Simulation summary

Compound	Space group	System	Method	Result	observed
rock salt CaSe	-	at p = 6 GPa	GW (G₀W₀@PBE)	theoretical band gap 3.20 eV	CaSe (NaCl type, Fm-3m) at ambient pressure: band gap = 3.85 eV (single crystal, 2 K, indirect, X conduction band to Gamma valence band)
B1 PbS	-	(111)-plane biaxial strain: +1.5%	DFT (r2SCAN)	lattice constant a 6.004 Å; density 7.347 g/cm³; mean distance to the nearest neighbour 3.002 Å; shortest distance from S to its first shell of neighbours 3.002 Å; longest distance from S to its first shell of neighbours 3.002 Å; strain normal to the (111) plane -1.560 %	unstrained PbS (cubic, Fm-3m): a = 5.94 Å; unstrained PbS (rock salt, Fm-3m): density = 7.6 g/cm³ (300 K)
B3N2As	I-4m2	-	PET-OMAD-S (machine-learned potential)	shear modulus (Hill average) 209.6 GPa; Young's modulus (Hill average) 490.6 GPa; elastic constant C11 475.8 GPa; elastic constant C12 106.2 GPa; elastic constant C13 138.3 GPa; elastic constant C33 518.8 GPa	-
La8Se7	Fm-3m	-	DFT (r2SCAN)	net magnetic moment 0.00 μB/atom	-
BaRhP (barium rhodium phosphide)	P213	-	DFT (r2SCAN)	spin polarisation of the current, negative for the minority spin 0.0 %; lowest plasma frequency of any direction 2.29 eV; highest plasma frequency of any direction 2.29 eV; resistivity times mean free path 39.9 10⁻¹⁶ Ω m²; resistivity times mean free path, along the best axis 39.9 10⁻¹⁶ Ω m²; resistivity times mean free path, along the worst axis 39.9 10⁻¹⁶ Ω m²	-
ZnO (zinc oxide)	-	-	DFT-PBEsol	lowest optical phonon at the zone centre (negative if imaginary) 94.79 cm⁻¹; mean lattice thermal conductivity at 300 K 46.75 W/(m K); lattice thermal conductivity across the c axis at 300 K 44.39 W/(m K); lattice thermal conductivity along the c axis at 300 K 51.47 W/(m K); mean lattice thermal conductivity at 300 K with a single isotope of each element 51.99 W/(m K)	thermal conductivity = 0.54 W/(cm K) (wurtzite, 300 K), thermal conductivity = 60 W/(m K) (wurtzite, in the basal plane), thermal conductivity = 54 W/(m K) (single crystal, along c, 300 K)
intermetallic GdAgAu	I4mm	-	DFT (r2SCAN)	density 11.88 g/cm³; cohesive energy 4.02 eV/atom; states at Fermi level 0.36 per eV per atom	-
germanium with gallium and tin concentrations of 10^20.47 and 10^20.7 cm⁻³ respectively, grown at 900 °C under a hydrogen partial pressure of 10^0 bar and post-annealed at 725 °C	-	-	VASP (PBEsol with hybrid band edges)	log10 of the holes per cm³ 20.47; log10 of the solubility per cm³ 20.67	-